First-principles data

r2SCAN+rVV10 run on CsRbSe₄Y₂ (space group P6̄m2) finished: hull distance = 0.0 meV atom⁻¹, atomisation energy per atom = 4.68 eV atom⁻¹, density ρ = 4.77 g/cc
r2SCAN+rVV10 run on Cs6H3IBr2 (space group C2/m) finished: hull distance = 49 meV atom⁻¹, atomisation energy per atom = 2.43 eV atom⁻¹, density ρ = 3.73 g/cc, formation enthalpy with spin-orbit coupling = -1.086 eV atom⁻¹
r2SCAN+rVV10 run on C₁₄H₂₈Li₄O₂₀ (space group P1̄) finished: hull distance = 72 meV atom⁻¹, atomisation energy per atom = 4.57 eV atom⁻¹, density ρ = 1.58 g/cc
r2SCAN+rVV10 run on BiCdTe₃Tl (space group P2₁/m) finished: hull distance = 34 meV atom⁻¹, atomisation energy per atom = 2.66 eV atom⁻¹, density ρ = 7.30 g/cc, formation enthalpy with spin-orbit coupling = -0.307 eV atom⁻¹
DFT-r2SCAN run on PON (space group Cc) finished: hull distance = 55 meV atom⁻¹, atomisation energy per atom = 4.90 eV atom⁻¹, density ρ = 2.99 g/cc
DFT-r2SCAN run on OS₂Tm₂ (space group P2₁/c) (remark: 4f levels left out) finished: hull distance = 19 meV atom⁻¹, density ρ = 7.57 g/cc
r2SCAN+rVV10 run on Ag₃Bi₃Se₈Ti (space group R3̄m) finished: hull distance = 38 meV atom⁻¹, atomisation energy per atom = 3.40 eV atom⁻¹, density ρ = 7.18 g/cc, formation enthalpy with spin-orbit coupling = -0.438 eV atom⁻¹
DFT-r2SCAN run on F₃₂OPb₈Y₆ (space group R3̄) finished: hull distance = 22 meV atom⁻¹, atomisation energy per atom = 5.15 eV atom⁻¹, density ρ = 6.79 g/cc, formation enthalpy with spin-orbit coupling = -3.424 eV atom⁻¹
r2SCAN+rVV10 run on ClLi₂RbSe (space group I4mm) finished: hull distance = 62 meV atom⁻¹, atomisation energy per atom = 3.32 eV atom⁻¹, density ρ = 3.02 g/cc
r2SCAN+rVV10 run on Cl₈Na₂RuTl (space group P2/m) finished: hull distance = 40 meV atom⁻¹, atomisation energy per atom = 3.11 eV atom⁻¹, density ρ = 3.64 g/cc, formation enthalpy with spin-orbit coupling = -1.281 eV atom⁻¹
r2SCAN+U+rVV10 run on Rb2LiVCl6 (space group C2/m) finished: hull distance = 0.0 meV atom⁻¹, density ρ = 2.97 g/cc
r2SCAN+U+rVV10 run on Br₆CrCsHg (space group P312) finished: hull distance = 76 meV atom⁻¹, density ρ = 4.35 g/cc, formation enthalpy with spin-orbit coupling = -1.034 eV atom⁻¹
r2SCAN+rVV10 run on C₆H₁₂Cl₂MnN₄O₂ (space group P2₁/c) finished: hull distance = 153 meV atom⁻¹, atomisation energy per atom = 4.38 eV atom⁻¹, density ρ = 1.74 g/cc
r2SCAN+rVV10 run on Cl₆MgRb₄ (space group R3̄c) finished: hull distance = 0.0 meV atom⁻¹, atomisation energy per atom = 3.48 eV atom⁻¹, density ρ = 2.89 g/cc
DFT-r2SCAN run on CaLu2O4 (space group Fd-3m) finished: hull distance = 36 meV atom⁻¹, atomisation energy per atom = 6.80 eV atom⁻¹, density ρ = 7.20 g/cc; vs measured: CaLu2O4 (CaFe2O4 type, Pnma): density = 8.09 g/cm³ (single crystal, X-ray diffraction)
DFT-r2SCAN run on La₃O₆Y (space group R3̄) finished: hull distance = 4 meV atom⁻¹, atomisation energy per atom = 7.02 eV atom⁻¹, density ρ = 5.71 g/cc
r2SCAN+U+rVV10 run on F₆InMo (space group C2/m) finished: hull distance = 64 meV atom⁻¹, density ρ = 4.91 g/cc
DFT-r2SCAN run on CeCu₂K₂S₄ (space group C2/m) finished: hull distance = 0.0 meV atom⁻¹, atomisation energy per atom = 4.19 eV atom⁻¹, density ρ = 3.88 g/cc
r2SCAN+rVV10 run on HgIn2ThI6 (space group R3) finished: hull distance = 91 meV atom⁻¹, atomisation energy per atom = 2.93 eV atom⁻¹, density ρ = 5.04 g/cc, formation enthalpy with spin-orbit coupling = -0.797 eV atom⁻¹
DFT-r2SCAN run on IKO₈V₂ (space group C2/m) finished: hull distance = 78 meV atom⁻¹, atomisation energy per atom = 4.64 eV atom⁻¹, density ρ = 3.30 g/cc, formation enthalpy with spin-orbit coupling = -1.785 eV atom⁻¹
r2SCAN+rVV10 run on C₁₃H₁₀BrN₃O (space group P1̄) finished: hull distance = 238 meV atom⁻¹, atomisation energy per atom = 5.17 eV atom⁻¹, density ρ = 1.80 g/cc
r2SCAN+rVV10 run on Mg2CdTeSe2 (space group Cmc21) finished: hull distance = 57 meV atom⁻¹, atomisation energy per atom = 3.24 eV atom⁻¹, density ρ = 4.28 g/cc, formation enthalpy with spin-orbit coupling = -1.093 eV atom⁻¹
r2SCAN+rVV10 run on Fr2ThPo3 (space group C2/m) finished: hull distance = 0.0 meV atom⁻¹, density ρ = 7.34 g/cc, formation enthalpy with spin-orbit coupling = -1.081 eV atom⁻¹
r2SCAN+rVV10 run on Cl₂S₂ (space group Fdd2) finished: hull distance = 0.0 meV atom⁻¹, atomisation energy per atom = 2.46 eV atom⁻¹, density ρ = 2.12 g/cc